DFT results

When RuIr3 intermetallic (P-6m2) is calculated with SevenNet-0 (machine-learned potential), the E_form is 0.01 eV/atom.
When Mn13Fe2 (C2/m) is calculated with r²SCAN, the E_form is 0.05 eV/atom.
When thallium plutonium hafnium selenide (Tl3Pu2HfSe6) (C2/m) is calculated with r2SCAN+rVV10, the E_form is -1.29 eV/atom.
When ZrNbAu intermetallic (P4/nmm) is calculated with r²SCAN, the E_form is -0.37 eV/atom.
We ran r²SCAN on PrRe4B4 (P42/n) and found that its E_form is -0.36 eV/atom.
We ran SCAN on CaBa2SeO6 (Fm-3m) and found that its E_form is -2.47 eV/atom.
When mitrofanovite Pt3Te4 is calculated with rev-vdW-DF2, the E_form is -0.36 eV/atom.
We ran r²SCAN on sodium thallium oxide (NaTlO2) (R-3m) and found that its E_form is -1.21 eV/atom.
We ran r²SCAN on barium strontium oxide (BaSrO2) (R-3m) and found that its E_form is -2.85 eV/atom.
We ran r²SCAN on calcium gold antimonide (CaAu4Sb) (F-43m) and found that its E_form is -0.40 eV/atom.
We ran PBEsol on titania (TiO2) (P321) and found that its E_form is -3.09 eV/atom. Experiment gives TiO2 (phase not stated) a formation enthalpy of -3.25 eV/atom (298 K).
When cobalt nickel antimonide (CoNi2Sb8) (P-1) is calculated with MACE-MPA-0 (machine-learned potential), the E_form is -0.05 eV/atom.
We ran r²SCAN on Hf2Y2O5Se2 (I4/mmm) and found that its E_form is -3.32 eV/atom.
We ran optB86b-vdW on Ge3As2 (R-3m) and found that its E_form is 0.08 eV/atom.
We ran mBEEF on potassium indium iodide (K2InI5) (C2) and found that its E_form is -1.23 eV/atom.
We ran r2SCAN+D4 on Ga4AsSb3 (Pmm2) and found that its E_form is -0.25 eV/atom.
We ran r²SCAN on Cu2O (Pn-3m) and found that its E_form is -0.49 eV/atom. Experimentally, it has a formation enthalpy of -40 kcal/mol, or -0.578 eV/atom.
When SnCdCu2Te3S (Cm) is calculated with WC (remark: doubtful: it includes the strain energy of another functional's geometry), the E_form is -0.22 eV/atom.
When LaY2Ag intermetallic (P4/mmm) is calculated with r²SCAN, the E_form is -0.13 eV/atom.
When strontium cadmium copper oxide (SrCdCu4O6) (Pmm2) is calculated with PBEsol, the E_form is -1.04 eV/atom.
We ran r²SCAN on sodium protactinium neptunium nitride (Na4Pa3NpN8) (R-3m) and found that its E_form is -1.35 eV/atom.
When YZrPd6 intermetallic (P6_3/mmc) is calculated with r²SCAN, the E_form is -0.86 eV/atom.
We ran PET-OMat-S (machine-learned potential) on TiPdCuIn intermetallic (F-43m) and found that its E_form is -0.36 eV/atom.
We ran PET-OMat-S (machine-learned potential) on Mn5Fe4Ni intermetallic (P4/mmm) and found that its E_form is 0.07 eV/atom.